Calculated properties

Formula, Symmetry, Case, Functional, Remark, Result
I4/mmm NbGa3(101) on P63/mmc PdTe(0001), -, -, r2SCAN+rVV10, -, ideal work of separation 2.20 J m⁻²; smallest cross-interface atomic separation 2.43 Å; contact potential difference V_CPD -0.566 eV
ordered BeTe₀.₇₅Se₀.₂₅, No. 115, "antimony incorporated on the tellurium sublattice (Sb(Te)), site 1a at 0 0 0, in the growth that favours it most", r2SCAN with HSE06 band edges, -, "formation energy (charge 0, Fermi level at VBM) 1.38 eV; formation energy (charge -1, Fermi level at VBM) 1.85 eV"
ordered ZnSiAs₀.₅P₁.₅, No. 5, hole carriers, HSE06 + SOC, -, thermopower S with 1e+18 carriers/cm³ at 300 K 431 μV K⁻¹; thermopower S with 1e+19 carriers/cm³ at 300 K 252 μV K⁻¹; thermopower S with 1e+20 carriers/cm³ at 300 K 131 μV K⁻¹; thermopower S with 1e+21 carriers/cm³ at 300 K 53 μV K⁻¹
Cu₂LiS₄Sb, No. 82, -, TASK, -, calculated min. direct gap minus E_g (TASK mGGA) 0.14 eV
As₃GaHf₂, No. 115, -, r2SCAN, -, "bare conduction-electron plasma energy E_p 4.31 eV; minimum principal-axis bare plasma energy ħω_p,min 2.41 eV; first (lowest) plasmon energy 19.06 eV; opaque-surface solar absorptance α_sol 49 %; T_vis of a 10 nm film 34 %; hyperbolic spectral bandwidth Δ(ħω) 0.00 eV"
Er2TeSe2, Immm, -, r2SCAN+rVV10, -, nearest-neighbour Er–Se distance 2.80 Å; nearest-neighbour Er–Te distance 3.02 Å
Cl₆PbRbV, No. 149, -, r2SCAN+U+rVV10, -, conduction-band effective mass parallel to the ab plane 13 m₀; electron effective mass along the c axis 7.2 m₀
RbNaZn2P2, P-3m1, "P vacancy, in the growth that favours it most", r2SCAN with HSE06 band edges, further charges may be stable, "formation energy (charge +3, Fermi level at VBM) 1.31 eV; formation energy (charge +2, Fermi level at VBM) 1.30 eV; formation energy (charge +1, Fermi level at VBM) 1.59 eV; formation energy (charge 0, Fermi level at VBM) 2.80 eV; formation energy (charge -1, Fermi level at VBM) 3.92 eV; formation energy (charge -2, Fermi level at VBM) 5.13 eV"
Ga₃GeLa₂, No. 187, -, r2SCAN, -, "Ga 4p PDOS per atom integrated over occupied states 2.2; gallium 4p band centre (filled states only, Fermi level at zero) -2.57 eV; Ge 4s PDOS per atom integrated over occupied states 1.2; germanium 4s band centre (filled states only, Fermi level at zero) -9.14 eV; Ge 4p PDOS per atom integrated over occupied states 2.8; germanium 4p band centre (filled states only, Fermi level at zero) -3.13 eV"
Cu₄Ge, No. 87, (121) surface plane, r2SCAN, -, work function Φ 4.85 eV
ordered CuIn₀.₈₇₅Al₀.₁₂₅SeS, No. 5, -, HSEsol, -, density ρ 5.26 g/cm³; energy relative to the most stable decomposition products 16 meV atom⁻¹
FeAlO2Cl2, Pmm2, -, r2SCAN+U+rVV10 shifted to the HSE06 gap, -, lowest photon energy with direct absorption coefficient α_dir ≥ 1 μm⁻¹ 3.42 eV; calculated absorption threshold measured from the band-gap energy 0.49 eV; lowest photon energy with direct absorption coefficient α_dir ≥ 10 μm⁻¹ 3.58 eV; absorption coefficient at 589 nm from direct transitions 0.00 per μm; theoretical maximum power conversion efficiency of a 0.5 μm thick solar cell from direct absorption 1.5 %
KAcTiO4, P4/nmm, -, r2SCAN shifted to the HSE06 gap, -, n_∞ 1.99; electronic part of the relative permittivity (ε_el) 3.95; refractive index at a wavelength of 589 nm 2.03; long-wavelength refractive-index anisotropy 0.040; refractive-index anisotropy at 589 nm 0.037; Abbe number V_d 33
CoO₈S₂, No. 1, -, r2SCAN+U shifted to the HSE06 gap, -, n_∞ 2.10; electronic part of the relative permittivity (ε_el) 4.42; refractive index at a wavelength of 589 nm 2.03; long-wavelength refractive-index anisotropy 0.277; refractive-index anisotropy at 589 nm 0.433; lowest photon energy with direct absorption coefficient α_dir ≥ 1 μm⁻¹ 1.42 eV
BiCs₃Se₆Y₂, No. 12, -, r2SCAN shifted to the HSE06 gap + SOC, -, refractive index at 589 nm normal to the ab plane 2.61; n_b(589 nm) 2.84; refractive index along the a axis at 589 nm 2.84
"amorphous In–Sn–Ga–O (19 at.% In, 13.4 at.% Sn, 4.9 at.% Ga and 62.7 at.% O)", -, -, r2SCAN+rVV10, a learned potential made the glass, density ρ 6.541 g/cm³; Young's modulus (Y) 117.378 GPa; ⟨CN_cation⟩ 5.596; bond length averaged over all bonds 2.093 Å; formation energy relative to the pure elements -1.803 eV per atom